{"compound": "Rb2PtSe2", "space_group": "Immm", "method": "r²SCAN+rVV10", "total magnetic moment per formula unit [μB]": 0.00}
{"compound": "Ca2Pd12AgTl", "space_group": "Cmme", "method": "BEEF-vdW", "total magnetic moment per formula unit [μB]": 0.00}
{"compound": "Ni9Fe2Mn", "space_group": "P4/mmm", "method": "LDA (VWN)", "total magnetic moment per formula unit [μB]": 14.21}
{"compound": "PbMg2P2", "space_group": "P-3m1", "method": "r²SCAN+rVV10", "total magnetic moment per formula unit [μB]": 0.00}
{"compound": "FeGdCl", "space_group": "P-3m1", "method": "r²SCAN+rVV10", "total magnetic moment per formula unit [μB]": 5.92}
{"compound": "AlHfNbO6", "space_group": "P21/c", "method": "DFT (r2SCAN)", "total magnetic moment per formula unit [μB]": 0.00}
{"compound": "CrFeY2O6", "space_group": "P21/c", "method": "r²SCAN+U", "total magnetic moment per formula unit [μB]": 2.0}
{"compound": "Co2Fe", "space_group": "I4/mmm", "method": "PW91", "total magnetic moment per formula unit [μB]": 5.73}
{"compound": "Mn2NF", "space_group": "R-3m", "method": "DFT-PBE", "remark": "not the ground state", "total magnetic moment per formula unit [μB]": 6.01}
{"compound": "Os3WTi2", "space_group": "P-3m1", "method": "DFT (r2SCAN)", "total magnetic moment per formula unit [μB]": 0.00}
{"compound": "Tl3SbO4", "space_group": "P63", "method": "r²SCAN+rVV10", "total magnetic moment per formula unit [μB]": 0.00}
{"compound": "BiAu3Ca4", "space_group": "Pmm2", "method": "r²SCAN+rVV10", "total magnetic moment per formula unit [μB]": 0.00}